Computed values

Compound  Functional  Remark  Pressure in the simulation cell [GPa]
melt-quenched amorphous Si₀.₀₅₄B₀.₆₅₂N₀.₂₉₃:H (8 at.% H, density 2.475 g/cm³)  r2SCAN+rVV10  a learned potential made the glass  1.9